Calculated properties

compound; space group; case; method; result
La3CuZn; Cmcm; -; r2SCAN; "d(log moment)/d(log volume) 1.56; bulk modulus (K) 38.8 GPa"
Nb2Ti2BaO6; P4/mmm, tetragonal; -; r²SCAN+U; "lightness (L*) 69; CIELAB a* -3; CIELAB b* (+ yellow, − blue) 5; chroma C* 6"
SnTa4C2P; P-6m2, hexagonal; -; r2SCAN; K_0 212 GPa
rhombohedral MoS2; -; +2% [1-100] uniaxial strain, lateral dimensions fixed; r²SCAN+D3(BJ); lowest Γ-point phonon frequency excluding acoustic modes (imaginary reported as negative) 284.0 1/cm
In2CaF8; C2/m, monoclinic; -; r2SCAN; "crystallographic density D_x 4.39 g cm⁻³; decomposition energy (negative if stable) 33 meV/atom; crystal binding energy relative to isolated atoms 4.43 eV per atom"
wurtzite AlN; -; Zn at the Al position complexed with a vacancy on the N sublattice; PBE0; "E_b for (Zn_{Al}-V_{N})[2+] from Zn_{Al}[0] + V_{N}[2+] (positive means attraction) 2.53 eV; E_b for (Zn_{Al}-V_{N})[+] from Zn_{Al}[−] + V_{N}[2+] (positive means attraction) 2.03 eV; E_b for (Zn_{Al}-V_{N})[0] from Zn_{Al}[−] + V_{N}[+] (positive means attraction) 1.50 eV; E_b for (Zn_{Al}-V_{N})[−] from Zn_{Al}[−] + V_{N}[0] (positive means attraction) 0.86 eV; E_b for (Zn_{Al}-V_{N})[2−] from Zn_{Al}[−] + V_{N}[−] (positive means attraction) 0.19 eV"
Cd4Te3S; Pmm2, orthorhombic; -; r2SCAN; band gap energy E_g (r2SCAN+rVV10, 300 K) 0.81 eV
AuNa5O4; C2/m, monoclinic; -; HSE06; calculated E_g 3.34 eV